SnSi8C (space group R3m) by DFT-PBEsol → conventional cell volume (hexagonal axes, 30 atoms) 577.5 Å³
LiMgAlF6 (space group P312) by DFT-PBE → conventional cell volume 93.07 Å³, number of atoms in the cell 9, volume per atom 10.34 Å³
TiInNi2O6 (space group R3) by DFT (r2SCAN) → conventional cell volume (hexagonal axes, 30 atoms) 310.6 Å³
Sc3In2Se6 (space group C2/m) by DFT (r2SCAN) → conventional cell volume 565.4 Å³, number of atoms in the cell 22
ZrMo3 (space group Fm-3m) by EAM (force field) → conventional cell volume (16 atoms) 270.1 Å³, volume per atom 16.88 Å³
Nd2Ni12As7 (space group P-6) by DFT (r2SCAN) → conventional cell volume 291.9 Å³, number of formula units Z 1
1T-hafnium disulfide (space group P-3m1) by optB88-vdW → conventional cell volume 66.97 Å³, number of formula units Z 1, volume per atom 22.32 Å³
VAu3 (space group I4/mmm) by r²SCAN+rVV10 (remark: not the ground state) → conventional cell volume (8 atoms) 133.2 Å³
CaSnBr4 (space group C2/m) by rev-vdW-DF2 → conventional cell volume (Z = 2) 398.4 Å³, volume per atom 33.20 Å³
LaCuP (space group I41md) by vdW-DF-cx → conventional cell volume (12 atoms) 236.7 Å³
Ni4MnGe3 (space group Im-3m) by optB86b-vdW (remark: not the ground state) → conventional cell volume 196.8 Å³, number of atoms in the cell 16, volume per atom 12.30 Å³
Ca2CdO3 (space group C2/c) by DFT (r2SCAN) → conventional cell volume (24 atoms) 326.6 Å³, volume per atom 13.61 Å³
copper(III) fluoride (CuF3) (space group C2/m) by r²SCAN+rVV10 → conventional cell volume (16 atoms) 189.0 Å³
titanium disulfide (TiS2) (space group P-3m1) by DFT (LDA) → conventional cell volume (Z = 1) 51.78 Å³
AuSn2Sb (space group R3m) by DFT-PBEsol → conventional cell volume (hexagonal axes, Z = 3) 309.5 Å³
Y3Co2 (space group P-3m1) by DFT (r2SCAN) → conventional cell volume (Z = 1) 108.7 Å³
Ti2Rh4Ni2B (space group I4/mmm) by BEEF-vdW → conventional cell volume 234.9 Å³, number of atoms in the cell 18
Li2WO3(TeO3) (space group P21/c) by B3LYP → conventional cell volume 512.4 Å³, number of formula units Z 4
BSH (space group P21/m) by rVV10 → conventional cell volume 78.69 Å³, number of formula units Z 2, volume per atom 13.12 Å³
TaAl (space group P-6m2) by EAM (force field) (remark: doubtful: it relaxed to a cell whose proportions differ from the given one's by over 8%) → conventional cell volume (2 atoms) 35.13 Å³, volume per atom 17.57 Å³
WO3 (space group P4/nmm) by MS2 → conventional cell volume 112.0 Å³, number of formula units Z 2, volume per atom 14.00 Å³
Cr5S9 (space group R-3m) by DFT (r2SCAN) → conventional cell volume (hexagonal axes, 84 atoms) 1487 Å³, volume per atom 17.70 Å³
CuPt-ordered InGaSb2 (space group R3m) by PET-OMat-S (machine-learned potential) → conventional cell volume (hexagonal axes) 399.8 Å³, number of atoms in the cell 12
Mn(NH3)S (space group P21/m) by DFT (r2SCAN) → conventional cell volume (12 atoms) 163.0 Å³